Cs3Rb5H8 (R-3m)
functional: r²SCAN+rVV10
electron density of states mass: 0.50 m_e
effective density of conduction states at 300 K: 8.9e+18 per cm³
distance to the next conduction band: 0.33 eV
hole mass: 0.94 m_e
hole density of states mass: 0.88 m_e
effective density of valence states at 300 K: 2.1e+19 per cm³

monoclinic Ce1 F8 Na2 V1 (P2/m, no. 10)
functional: r²SCAN+U
electron density of states mass: 8.3 m_e
effective density of conduction states at 300 K: 6e+20 per cm³
distance to the next conduction band of its spin: 1.25 eV
distance to the conduction bottom of the other spin: 1.21 eV
hole density of states mass: 25 m_e
effective density of valence states at 300 K: 3.1e+21 per cm³

trigonal B2 Br8 Cs1 Na1 (P-3, no. 147)
functional: r²SCAN+rVV10
electron density of states mass: 3.0 m_e
effective density of conduction states at 300 K: 1.3e+20 per cm³
distance to the next conduction band: 0.00 eV
hole mass: 5.9 m_e
hole density of states mass: 9.6 m_e
effective density of valence states at 300 K: 7.5e+20 per cm³

orthorhombic Ca1 Pb1 Sr1 (Pnma, no. 62)
functional: r2SCAN
electron density of states mass: 0.42 m_e
effective density of conduction states at 300 K: 6.8e+18 per cm³
distance to the next conduction band: 0.23 eV
hole mass: 0.43 m_e
hole density of states mass: 0.94 m_e
effective density of valence states at 300 K: 2.3e+19 per cm³